Calculated properties

orthorhombic YMg2Co2 in Cmcm by DFT (r2SCAN) => largest atomic moment 1.85 μB, magnetisation 0.00 T, size of the spin polarisation at Fermi level 0.0 %, lead of parallel spins over the best other order -3 meV per magnetic atom
triclinic AgBi2F12 in P-1 by DFT-PBE => largest atomic moment 0.50 μB, magnetisation 0.00 T, lead of parallel spins over the best other order -11 meV per magnetic atom
orthorhombic MnF4 in Fdd2 by r2SCAN+rVV10 => largest atomic moment 2.31 μB, magnetisation 0.63 T, lead of parallel spins over the best other order 1 meV per magnetic atom
monoclinic NbVO3(OH) in Cc by r2SCAN+rVV10 => largest atomic moment 1.91 μB, lead of parallel spins over the best other order 6.8 meV per magnetic atom
tetragonal Co2Ge3S8 in I-4 by DFT (r2SCAN) => largest atomic moment 2.22 μB, magnetisation 0.00 T, lead of parallel spins over the best other order -122 meV per magnetic atom
orthorhombic KFe2S3 in Cmcm by DFT (r2SCAN) => largest atomic moment 3.07 μB, magnetisation 0.00 T, lead of parallel spins over the best other order -525 meV per magnetic atom
cubic CaMn4Pd3O12 in Im-3 by DFT-PBE => largest atomic moment 2.33 μB, magnetisation 0.00 T, lead of parallel spins over the best other order -68 meV per magnetic atom
triclinic CoThI5Br in P1 by r2SCAN+U (remark: the magnetic order is undecided) => largest atomic moment 2.65 μB, magnetisation 0.00 T, lead of parallel spins over the best other order 0.0 meV per magnetic atom